First-principles data

DFT-r2SCAN predicts that Ti3S4 [Cmmm] has a total spin moment per formula unit of 0.02 μB. DFT-r2SCAN gives Y2Ru3Ge [R-3m] a total spin moment per formula unit of 2.03 μB. DFT-r2SCAN predicts that BaLaZn2Sn2 [P-3m1] has a total spin moment per formula unit of 0.00 μB. DFT-PBEsol predicts that Cr2SnC [R3m] (remark: another spin order may be lower) has a total spin moment per formula unit of 1.83 μB. DFT-PBEsol predicts that ScNbB4 [P6/mmm] has a total spin moment per formula unit of 0.00 μB. r2SCAN+rVV10 predicts that KHgSb [P63/mmc] has a total spin moment per formula unit of 0.00 μB. DFT-r2SCAN predicts that CuZnS2 [P-3m1] has a total spin moment per formula unit of 0.00 μB. r2SCAN+rVV10 gives CsLiZn2Br6 [P1] a total spin moment per formula unit of 0.00 μB. DFT-r2SCAN gives Ti4Sb3 [I-43d] a total spin moment per formula unit of 0.00 μB. DFT-HSE06 gives scandium oxyfluoride [I41md] a total spin moment per formula unit of 0.00 μB. DFT-r2SCAN predicts that La2Y2Ge2O [I4/mmm] has a total spin moment per formula unit of 1.49 μB. r2SCAN+rVV10 predicts that germanium difluoride [Pbcn] has a total spin moment per formula unit of 0.00 μB.